* Y4AsTe3 in I4/mmm: r2SCAN+rVV10 400–700 nm absorption cross section per volume of a sphere in water in the small-particle limit 14 μm²/μm³, 700–1350 nm absorption cross section per volume of a sphere in water in the small-particle limit 24 μm²/μm³
* Y3Pd4In2 in C2/m, No. 12: r²SCAN 400–700 nm absorption cross section per volume of a sphere in water in the small-particle limit 26 μm²/μm³, 700–1350 nm absorption cross section per volume of a sphere in water in the small-particle limit 6.0 μm²/μm³
* HfCoRu2B in P4/mmm, No. 123: r²SCAN 400–700 nm absorption cross section per volume of a sphere in water in the small-particle limit 7.5 μm²/μm³, 700–1350 nm absorption cross section per volume of a sphere in water in the small-particle limit 4.4 μm²/μm³
* TaPd in P4/nmm, No. 129: r²SCAN 400–700 nm absorption cross section per volume of a sphere in water in the small-particle limit 10 μm²/μm³, 700–1350 nm absorption cross section per volume of a sphere in water in the small-particle limit 4.3 μm²/μm³
* CaNi5Si2 in Immm: r²SCAN 400–700 nm absorption cross section per volume of a sphere in water in the small-particle limit 21 μm²/μm³, 700–1350 nm absorption cross section per volume of a sphere in water in the small-particle limit 4.7 μm²/μm³
* Pd2RhSi in Fmmm, No. 69: r²SCAN 400–700 nm absorption cross section per volume of a sphere in water in the small-particle limit 14 μm²/μm³, 700–1350 nm absorption cross section per volume of a sphere in water in the small-particle limit 4.1 μm²/μm³
* Sr3ScZr2As6 in C2/m: r2SCAN+rVV10 400–700 nm absorption cross section per volume of a sphere in water in the small-particle limit 18 μm²/μm³, 700–1350 nm absorption cross section per volume of a sphere in water in the small-particle limit 6.5 μm²/μm³
* LaScSe2 in R-3m, No. 166: r²SCAN 400–700 nm absorption cross section per volume of a sphere in water in the small-particle limit 33 μm²/μm³, 700–1350 nm absorption cross section per volume of a sphere in water in the small-particle limit 15 μm²/μm³
* NiPt5 in P-62m, No. 189: r²SCAN 400–700 nm absorption cross section per volume of a sphere in water in the small-particle limit 14 μm²/μm³, 700–1350 nm absorption cross section per volume of a sphere in water in the small-particle limit 2.7 μm²/μm³
* Ti4C2SbTe in P-6m2, No. 187: r²SCAN 400–700 nm absorption cross section per volume of a sphere in water in the small-particle limit 17 μm²/μm³, 700–1350 nm absorption cross section per volume of a sphere in water in the small-particle limit 5.5 μm²/μm³
* Rh5Ga2P in Pbam, No. 55: r²SCAN 400–700 nm absorption cross section per volume of a sphere in water in the small-particle limit 15 μm²/μm³, 700–1350 nm absorption cross section per volume of a sphere in water in the small-particle limit 4.3 μm²/μm³
* Sr3Pd2Si4 in C2/m, No. 12: r²SCAN 400–700 nm absorption cross section per volume of a sphere in water in the small-particle limit 20 μm²/μm³, 700–1350 nm absorption cross section per volume of a sphere in water in the small-particle limit 6.3 μm²/μm³
* MgCo2Al in P4/mmm, No. 123: r²SCAN 400–700 nm absorption cross section per volume of a sphere in water in the small-particle limit 18 μm²/μm³, 700–1350 nm absorption cross section per volume of a sphere in water in the small-particle limit 5.0 μm²/μm³
* Mn2Ni9Zn in P4/mmm, No. 123: r²SCAN 400–700 nm absorption cross section per volume of a sphere in water in the small-particle limit 13 μm²/μm³, 700–1350 nm absorption cross section per volume of a sphere in water in the small-particle limit 4.8 μm²/μm³
* NbNiB2 in Pnma, No. 62: r²SCAN 400–700 nm absorption cross section per volume of a sphere in water in the small-particle limit 12 μm²/μm³, 700–1350 nm absorption cross section per volume of a sphere in water in the small-particle limit 5.1 μm²/μm³
* BaRh4Si4 in I4/m: r²SCAN 400–700 nm absorption cross section per volume of a sphere in water in the small-particle limit 20 μm²/μm³, 700–1350 nm absorption cross section per volume of a sphere in water in the small-particle limit 4.7 μm²/μm³
* Yb5Au3 in I4/mcm, No. 140: r²SCAN 400–700 nm absorption cross section per volume of a sphere in water in the small-particle limit 24 μm²/μm³, 700–1350 nm absorption cross section per volume of a sphere in water in the small-particle limit 4.8 μm²/μm³
* TiV2Au in P4_2/mmc, No. 131: r²SCAN 400–700 nm absorption cross section per volume of a sphere in water in the small-particle limit 13 μm²/μm³, 700–1350 nm absorption cross section per volume of a sphere in water in the small-particle limit 3.8 μm²/μm³
* Zr5Ga2Si2 in Cmce, No. 64: r²SCAN 400–700 nm absorption cross section per volume of a sphere in water in the small-particle limit 14 μm²/μm³, 700–1350 nm absorption cross section per volume of a sphere in water in the small-particle limit 5.2 μm²/μm³
* Sc2Au3Zn in P-3m1, No. 164: r²SCAN 400–700 nm absorption cross section per volume of a sphere in water in the small-particle limit 27 μm²/μm³, 700–1350 nm absorption cross section per volume of a sphere in water in the small-particle limit 4.7 μm²/μm³